First-principles data

InAs/In0.5Al0.5As0.5625Sb0.4375 heterojunction on InAs(001) by HSE06 + SOC => electron barrier from the first layer into the second 0.837 eV, hole barrier from the first layer into the second -0.112 eV, calculated first layer's gap 0.300 eV, calculated second layer's gap 1.024 eV
In0.0625Al0.75Ga0.1875Sb/Al0.375Ga0.625As0.0625Sb0.9375 on InAs(001) by HSE06 + SOC => electron barrier from the first layer into the second -0.145 eV, hole barrier from the first layer into the second -0.098 eV, calculated first layer's gap 1.280 eV, calculated second layer's gap 1.037 eV
CdTe/Cd0.3125Mg0.6875Te heterojunction on CdTe(001) by HSE06 + SOC => electron barrier from the first layer into the second 0.618 eV, hole barrier from the first layer into the second 0.429 eV, calculated first layer's gap 1.266 eV, calculated second layer's gap 2.313 eV
PbTiO3/LaScO3 heterojunction on NdScO3(001) by a dielectric-dependent hybrid + SOC (remark: this method failed a lab check: barrier for electrons) => electron barrier from the first layer into the second 2.720 eV